First-principles data

Calculations on potassium nitrate-III with r2SCAN meta-GGA yield a rigidity modulus of 8.8 GPa, a Young's modulus of 22.7 GPa, a Poisson ratio (ν) of 0.29, a D$_{calc}$ of 2.22 g/cm3, an incompressibility K of 14.5 GPa and an A^U of 3.7. As measured, KNO3 (Pnma) has a shear modulus of 7.17 GPa, a Young's modulus of 18.9 GPa and a Poisson's ratio of 0.32. As measured, KNO3 (α, orthorhombic, G0_2, Pnma) has a density of 2.109 g/cm³. With r²SCAN+rVV10, we obtain for Tl9SmTe6 [I4/m] a rigidity modulus of 16.0 GPa, a Young's modulus of 41.0 GPa, a Poisson ratio (ν) of 0.28, a D$_{calc}$ of 8.77 g/cm3, an incompressibility K of 30.7 GPa and an A^U of 0.04. With r2SCAN meta-GGA, we obtain for Cr3CoB2 [Fmm2] (no spin) a rigidity modulus of 198 GPa and a Young's modulus of 492 GPa. Calculations on palmierite-type barium phosphate with r2SCAN meta-GGA yield a rigidity modulus of 37 GPa and a Young's modulus of 97 GPa. With r2SCAN meta-GGA, we obtain for Nb$_6$GeSb [Pm-3] a rigidity modulus of 68.4 GPa, a Young's modulus of 182 GPa, a Poisson ratio (ν) of 0.33, a D$_{calc}$ of 8.79 g/cm3, an incompressibility K of 182 GPa and an A^U of 0.05. Calculations on TiCu4Al [Cmmm] with r2SCAN meta-GGA yield a rigidity modulus of 61.2 GPa, a Young's modulus of 162 GPa, a Poisson ratio (ν) of 0.33, a D$_{calc}$ of 7.20 g/cm3, an incompressibility K of 155 GPa and an A^U of 4.4. With r2SCAN meta-GGA, we obtain for Sc$_8$C$_3$S$_4$F [R-3m] a rigidity modulus of 88.2 GPa, a Young's modulus of 213 GPa, a Poisson ratio (ν) of 0.20, a D$_{calc}$ of 3.70 g/cm3, an incompressibility K of 120 GPa and an A^U of 0.04. Calculations on Mg$_4$Pt$_2$In$_5$ [P2/m] with r2SCAN meta-GGA yield a rigidity modulus of 24.1 GPa, a Young's modulus of 63.5 GPa, a Poisson ratio (ν) of 0.32, a D$_{calc}$ of 7.63 g/cm3, an incompressibility K of 55.8 GPa and an A^U of 0.60. With r²SCAN+U, we obtain for tristrontium tungstate [C2/c] a rigidity modulus of 47 GPa and a Young's modulus of 121 GPa. Calculations on Sr$_4$Al$_2$O$_6$(O$_2$) [P1] with r2SCAN meta-GGA yield a rigidity modulus of 31 GPa and a Young's modulus of 81 GPa. Calculations on barium nickel tantalate [P-3m1] with r2SCAN meta-GGA yield a rigidity modulus of 86 GPa and a Young's modulus of 218 GPa. With r2SCAN meta-GGA, we obtain for PdP$_4$ [P2$_1$/c] a rigidity modulus of 39.0 GPa, a Young's modulus of 103 GPa, a Poisson ratio (ν) of 0.32, a D$_{calc}$ of 4.50 g/cm3, an incompressibility K of 93.5 GPa and an A^U of 0.55. Calculations on CaRhPdP$_2$ [I-4m2] with r2SCAN meta-GGA yield a rigidity modulus of 46.8 GPa, a Young's modulus of 126 GPa, a Poisson ratio (ν) of 0.35, a D$_{calc}$ of 6.45 g/cm3, an incompressibility K of 134 GPa and an A^U of 1.5. Calculations on WMn2P12 [C2/c] with r2SCAN meta-GGA yield a rigidity modulus of 134 GPa, a Young's modulus of 312 GPa, a Poisson ratio (ν) of 0.16, a D$_{calc}$ of 5.10 g/cm3, an incompressibility K of 155 GPa and an A^U of 0.12. With r2SCAN meta-GGA, we obtain for TiFe$_2$Pt$_9$ [P4/mmm] a rigidity modulus of 103 GPa, a Young's modulus of 271 GPa, a Poisson ratio (ν) of 0.32, a D$_{calc}$ of 17.9 g/cm3, an incompressibility K of 252 GPa and an A^U of 0.27. With r2SCAN meta-GGA, we obtain for Ta$_2$Ga [P4$_2$/mnm] a rigidity modulus of 105 GPa and a Young's modulus of 267 GPa. Calculations on Au2BiSb [R-3m] with r²SCAN+rVV10 yield a rigidity modulus of 20.4 GPa, a Young's modulus of 56.9 GPa, a Poisson ratio (ν) of 0.40, a D$_{calc}$ of 12.6 g/cm3, an incompressibility K of 93.1 GPa and an A^U of 13. Calculations on BaCaAl$_4$O$_8$ [Imm2] with r2SCAN meta-GGA yield a rigidity modulus of 55.1 GPa, a Young's modulus of 139 GPa, a Poisson ratio (ν) of 0.26, a D$_{calc}$ of 3.73 g/cm3, an incompressibility K of 94.7 GPa and an A^U of 0.14. Calculations on HfNbCuSi$_2$ [C2/m] with r2SCAN meta-GGA yield a rigidity modulus of 110 GPa, a Young's modulus of 274 GPa, a Poisson ratio (ν) of 0.25, a D$_{calc}$ of 8.61 g/cm3, an incompressibility K of 180 GPa and an A^U of 0.14. With r²SCAN+U, we obtain for Mn$_3$TeO$_8$ [Cmc2$_1$] a rigidity modulus of 65.1 GPa, a Young's modulus of 166 GPa, a Poisson ratio (ν) of 0.27, a D$_{calc}$ of 5.05 g/cm3, an incompressibility K of 121 GPa and an A^U of 0.05. Calculations on MgCrV(PO$_4$)$_2$F$_2$ [P-1] with r²SCAN+U yield a rigidity modulus of 61 GPa and a Young's modulus of 154 GPa. With r2SCAN meta-GGA, we obtain for AcMn$_2$O$_6$ [P-31m] a rigidity modulus of 51 GPa and a Young's modulus of 137 GPa. With r2SCAN meta-GGA, we obtain for Sc$_5$RhGa$_4$ [P4/mmm] a rigidity modulus of 37.2 GPa, a Young's modulus of 98.4 GPa, a Poisson ratio (ν) of 0.32, a D$_{calc}$ of 5.52 g/cm3, an incompressibility K of 92.6 GPa and an A^U of 3.6. With r2SCAN meta-GGA, we obtain for Y$_2$NiCu$_3$Ge$_4$ [P-4m2] a rigidity modulus of 34.3 GPa, a Young's modulus of 93.5 GPa, a Poisson ratio (ν) of 0.36, a D$_{calc}$ of 7.20 g/cm3, an incompressibility K of 112 GPa and an A^U of 0.29.